Formula, Symmetry, Functional, Auxiliary-field QMC cohesive energy E_coh [eV per atom], Relative correlation contribution to the cohesive energy [%]
tetragonal WLi4O5, "I4, tetragonal", AFQMC on cohesion (with the RPA's size correction), 5.237, 41
CaCuSF, P4/nmm, AFQMC on cohesion (with the RPA's size correction), 4.57, 34
Al2SiSe, I-42d, AFQMC on cohesion (with the RPA's size correction), 4.02, 37